DFT results

Ba3Al2 (space group No. 65) by DFT (r2SCAN) -> perceptual lightness L* 74, a* value 0.00, yellowness (b*) 4, C* 4
CaCo4P2 (space group No. 136) by DFT (r2SCAN) -> perceptual lightness L* 78, a* value 3, yellowness (b*) 1, C* 3